crystal, space group, case, functional, result
ScCoSi, "Pnma, orthorhombic", -, r²SCAN, average frequency weighted by the Sc partial VDOS 222 cm-1; average frequency weighted by the Co partial VDOS 207 cm-1; average frequency weighted by the Si partial VDOS 324 cm-1
RbCuO2, "Cmcm, orthorhombic", -, r²SCAN, 4p orbital population per Rb atom (occupied states) 6.0; centre of gravity of the occupied Rb 4p states with respect to the top of the valence band -9.78 eV; 3d orbital population per Cu atom (occupied states) 9.0; centre of gravity of the occupied Cu 3d states with respect to the top of the valence band -3.10 eV; 2p orbital population per O atom (occupied states) 5.1; centre of gravity of the occupied O 2p states with respect to the top of the valence band -2.51 eV
BaAu2GeSe3S, "P1, triclinic", -, r2SCAN+rVV10, vibrational contribution to the free energy at 50 K 24 meV/atom; vibrational contribution to the free energy at 100 K 16 meV/atom; vibrational contribution to the free energy at 200 K -12 meV/atom; vibrational contribution to the free energy at 298 K -51 meV/atom; vibrational contribution to the free energy at 600 K -213 meV/atom; vibrational contribution to the free energy at 1000 K -489 meV/atom
4H silicon carbide (11-20) on Cmcm magnesium dititanate (110), -, -, r2SCAN+rVV10, W_sep 2.21 J m⁻²; shortest nearest-neighbour distance across the interface 1.70 angstrom; interfacial dipole 1.56 eV
Rb2Y2ZrSe6, C2/m, -, HSE, computed minimum direct band gap 2.76 eV; computed Eg^SOC 2.08 eV; computed minimum direct band gap with spin-orbit coupling 2.63 eV
HfSi, Cmcm, (101) surface, r²SCAN, surface energy per unit area 1.62 J m⁻²
MnFe2Si3, "Cmmm, orthorhombic", -, GGA-PBEsol, total magnetic moment per atom 0.67 μ_B/atom
Li2In2SiS6, Cc, -, r²SCAN, average frequency weighted by the Li partial VDOS 265 cm-1; average frequency weighted by the In partial VDOS 121 cm-1; average frequency weighted by the Si partial VDOS 406 cm-1; average frequency weighted by the S partial VDOS 243 cm-1